DFT results

HSE06 gives Cs4CdSb2Cl12 (space group R-3m) a theoretical band gap with spin-orbit coupling of 3.20 eV.
Boltzmann equation in r²SCAN predicts that V2SiO5 (space group P-1, no. 2) (temperature: 300, grain: 20) (remark: without scattering by spins) has a mean lattice thermal conductivity at 300 K by the Boltzmann equation in r2SCAN of 13.29 W/(m K), a lattice thermal conductivity in its worst direction at 300 K by the Boltzmann equation in r2SCAN of 12.12 W/(m K), a ratio of the best direction's lattice thermal conductivity to the worst's at 300 K by the Boltzmann equation in r2SCAN of 1.21 and a mean lattice thermal conductivity in r2SCAN at 300 K in grains of 20 nm of 4.08 W/(m K).
HSE06 gives molybdenum trioxide (MoO3) (space group P212121, no. 19) a theoretical band gap of 3.67 eV. Measurements on MoO3 (orthorhombic layer structure, Pbnm, Pnma) find a band gap of 3.05 eV (298 K).
r²SCAN+rVV10 predicts that Y6AgTe5 (space group C2/m, no. 12) has a nearest neighbours (Ag–Y) of 2.88 Å and a nearest neighbours (Y–Te) of 3.07 Å.
PBEsol predicts that Ru2CuAl3 (space group P3m1, no. 156) (on the lattice of Ag2CuAl3) has a resistivity at 300 K of 90.6 μΩ cm.
r2SCAN gives RuSi2 (space group Cmce) (at 300 K) a lattice thermal conductivity (a) of 21 W/(m K), a lattice thermal conductivity (b) of 20 W/(m K) and a lattice thermal conductivity (c) of 19 W/(m K).
r²SCAN+rVV10 gives Au3Ge2Bi2 (space group C2/m, no. 12) a bulk modulus of 64 GPa.
HSE06 with spin–orbit coupling gives Ba4BiAsO (space group I4mm, no. 107) a undoped Seebeck coefficient with scattering by density of states (600 K) of -127 μV/K and a undoped Seebeck coefficient with scattering by density of states (900 K) of -106 μV/K.
r²SCAN with HSE06 band edges gives a substitutional Cr impurity at the Cu site in Cu2HgGeSe2S2 (space group C2, no. 5) (in the growth that favours it most) (remark: further charges may be stable) a formation energy with Fermi level in mid gap of 1.25 eV.
PBEsol predicts that ScGaAlN3 (space group Imm2, no. 44) (at 5 GPa) has a lowest optical phonon at the zone centre (negative if imaginary) of 172.7 cm⁻¹, a mean lattice thermal conductivity at 300 K of 10.93 W/(m K) and a mean lattice thermal conductivity at 300 K with a single isotope of each element of 10.96 W/(m K).
HSE06 with spin–orbit coupling gives Ca3SnH2 (space group Cmcm, no. 63) a undoped conductivity over relaxation time (a, 300 K) of 9.2e-05 ×10¹⁸ per Ω m s, a undoped conductivity over relaxation time (a, 600 K) of 0.030 ×10¹⁸ per Ω m s, a undoped conductivity over relaxation time (a, 900 K) of 0.25 ×10¹⁸ per Ω m s, a undoped conductivity over relaxation time (b, 300 K) of 3.1e-05 ×10¹⁸ per Ω m s, a undoped conductivity over relaxation time (b, 600 K) of 0.014 ×10¹⁸ per Ω m s and a undoped conductivity over relaxation time (b, 900 K) of 0.16 ×10¹⁸ per Ω m s.
HSE06 predicts that Rb2U3HfO12 (space group R-3m, no. 166) has a theoretical least direct gap of 3.74 eV, a theoretical band gap with spin-orbit coupling of 3.19 eV and a theoretical least direct gap with spin-orbit coupling of 3.24 eV.